DFT results

RPBE run on (111) cubic Sc2Ir2O7 surface (Fd-3m) finished: adsorption energy of OH by RPBE = -0.10 eV, adsorption energy of OOH by RPBE = 2.89 eV, adsorption energy of OH less that of OOH by RPBE = -2.99 eV
r2SCAN meta-GGA run on monoclinic Na4InSbO6 (C2) finished: elastic constant (C44) = 38.5 GPa, elastic constant (C55) = 44.9 GPa, elastic constant (C66) = 69.4 GPa, elastic constant (C15) = 7.0 GPa, elastic constant (C25) = -2.0 GPa, elastic constant (C35) = 1.5 GPa
r2SCAN+rVV10 with HSE06 band edges run on A15 Nb3Au(111) contact to hexagonal ZnS(0001)A [4H polytype] (remark: this method failed a lab check: a barrier's change between two metals on one substrate) finished: electron barrier = 1.04 eV, hole barrier = 2.41 eV
r2SCAN meta-GGA run on rhombohedral Ho6SbO12 (R-3) finished: energy of formation = -3.42 eV per atom
r2SCAN meta-GGA run on tetragonal Na5Sm4Si4O16F (I-4) finished: mean Bader charge (Na) = 0.89 e, mean Bader charge (Sm) = 2.26 e, mean Bader charge (Si) = 3.30 e, mean Bader charge (O) = -1.61 e, mean Bader charge (F) = -0.85 e
r2SCAN+rVV10 run on orthorhombic Sr2GaSbSe5 (Cmc21) finished: volume = 26.8 Å³ per atom
r2SCAN with HSE06 band edges run on orthorhombic MgSeO4 (magnesium selenate) (Pnma), Cu(Mg), in equilibrium with the phases into which the crystal would decompose (remark: further charges may be stable) finished: formation energy with Fermi level at valence band top (charge -1) = 4.48 eV
r2SCAN meta-GGA run on hexagonal PrIr4Hg2B2 (P6/mmm) finished: volume = 16.6 Å³ per atom
r2SCAN meta-GGA run on Li6Ho(BO3)3 (P21/c) (remark: 4f levels left out) finished: energy above hull = 2 meV/atom, density = 3.43 g/cm³
r2SCAN meta-GGA run on orthorhombic Sc5ZrRh6 (Cmmm) finished: permittivity at 633 nm (ε1) = -4.4, permittivity at 633 nm (ε2) = 12
r2SCAN+rVV10 run on orthorhombic InBr(010) with an α-W(110) overlayer, fit 2 (remark: this method failed a lab check: work of separation) finished: work of separation = 1.04 J/m²
r2SCAN+U run on orthorhombic Cd(VO)2(PO4)2 (Fdd2) finished: bulk modulus = 131 GPa